r²SCAN+rVV10 run on rhombohedral ThAg₃Br₈ in R-3m, No. 166 finished: net moment μ_net of the free-standing layer = 1 μB per formula unit, geometric thickness of one layer (without vdW radii) = 3.44 Å, single-layer strain on separation from the parent crystal = 0.0 %, interlayer distance in the bulk crystal = 6.34 Å, minimum interlayer atom–atom distance = 3.76 Å
r²SCAN+rVV10 run on La3FeBi in Amm2 finished: magnetization M = 0.0 μB per atom